Formula	Symmetry	Method	Remark	Result
tetragonal Na₂MgH₄	I4/mmm	DFT (PBEsol)	-	cell volume (Z = 2) 171.4 Å³
cubic gold	Fm3̄m	DFT (PBEsol)	-	cell volume 68.01 Å³; number of atoms in the cell 4; volume per atom 17.00 Å³
Ag5Ga5Te6S4	I-42d	r²SCAN+rVV10	-	cell volume 2092 Å³; number of formula units Z 4
Ba3V2S8	I-43d	DFT (r2SCAN)	-	cell volume (104 atoms) 3044 Å³; volume per atom 29.27 Å³
tetragonal CsFeSb	P4/nmm	MACE-MPA-0 (machine-learned potential)	doubtful: it relaxed to a cell whose proportions differ from the given one's by over 8%	cell volume (6 atoms) 218.5 Å³
orthorhombic Cu₂SnSb	Amm2	DFT (PBEsol)	-	cell volume 145.1 Å³; number of formula units Z 2
hexagonal In₃AuAl₃Ge₂	P6̄2m	DFT (PBEsol)	-	cell volume 177.7 Å³; number of formula units Z 1
tetragonal SnGe₃C₆	I4̄m2	MACE-MPA-0 (machine-learned potential)	-	cell volume 230.7 Å³; number of formula units Z 2